According to PBE+U, GeO₃Ti (space group Pm3̄m, No. 221) has a unit-cell volume (Z = 1) of 59.25 Å³.

At the DFT (r2SCAN) level, Ta4NbW3Ir2 (space group Amm2) shows a cell volume of 331.3 Å³ and a number of formula units Z of 2.

At the PET-OMat-S (machine-learned potential) level, GeLaPd (space group I4₁md, No. 109) shows a cell volume V of 281.8 Å³ and a number of atoms in the cell of 12.

At the r²SCAN+D3(BJ) level, CsCa4P2As (space group P4/mmm) shows a unit-cell volume of 272.7 Å³ and a number of formula units Z of 1.

At the optB88-vdW level, Bi₂NiRuZr₂ (space group I4̄2d, No. 122) shows a volume of the unit cell of 520.3 Å³ and a number of formula units Z of 4.

According to hybrid DFT (HSE06), orthorhombic Ag₃Sn has a cell volume of 152.6 Å³ and a number of formula units Z of 2.

At the DFT (r2SCAN) level, Al₂Au₃GaZn₃Zr₃ (space group P1̄, No. 2) shows a volume of the unit cell (24 atoms) of 414.6 Å³.

According to MACE-MPA-0 (machine-learned potential), Gd₂O₂Sb (space group I4/mmm, No. 139) has a volume of the conventional unit cell (10 atoms) of 204.1 Å³.